Calculated properties

Y3ScO in Pm-3m by r2SCAN meta-GGA -> e-ph coupling constant 0.841, electron MFP at 300 K 1.666 nm